Computed values

* ThAu4 in C2/m: r²SCAN cell volume per atom 21.0 Å^3/atom
* Ba2Pd(PO4)2 in C2/m, (11-1) surface plane, O-terminated, with P, O, O, O and Ba beneath, from the bulk band edges: HSE surface ionization potential (IP) 9.29 eV
* TiS3 in Cmcm, +1.5% biaxial strain in the (010) plane: rVV10 frequency of the lowest Γ-point optical mode (negative values denote imaginary frequencies) 66.16 cm-1
* CaSO4 in P6_422, at 600 K: r²SCAN κ_lat 1.5 W/m·K, phonon thermal conductivity of the isotopically pure crystal 1.5 W/m·K, κL at 100 nm grain size 1.4 W/m·K, phonon thermal diffusivity 0.63 mm²/s, isochoric heat capacity Cv 2.41 MJ/(m³ K)
* WTi2Si2C5 in R3m, N substituting for C (site 5 of 5), 20% N: HSE12s DOS within ~0.4 eV of EF 0.213 states/eV per atom
* CoZnO2 in Pc, neutral Zn antisite on the Co site, 32-atom cell: PBEsol+DMFT highest long-lived on-site d-electron moment in the paramagnetic (PM) phase 2.849 Bohr magnetons, max. instantaneous d moment 2.876 Bohr magnetons
* La6S5 in C2/m: r2SCAN+rVV10 N_5d(EF) of La in states/(eV·La atom) 0.78, N_4f(EF) of La in states/(eV·La atom) 0.15, N_3p(EF) of S in states/(eV·S atom) 0.058
* Cu4Zn2Si2Se7S in Pm: GGA-PBEsol bulk modulus B0 75 GPa